Calculated properties

* tetragonal NbPt5Zn2 in I4/mmm, -1% biaxial strain in the (001) plane: r²SCAN calculated E_g 0.00 eV
* Y3RhPd2In3 in P-62m: r²SCAN intraband plasma frequency 3.76 eV, root mean square (RMS) electron velocity on the Fermi surface 3.78 ×10⁵ m/s, bulk resistivity × electron mean free path 15.4 ×10⁻¹⁶ Ω m², minimum plasma frequency 3.58 eV, largest intraband plasma frequency 4.09 eV, best-axis ρλ 11.6 ×10⁻¹⁶ Ω m²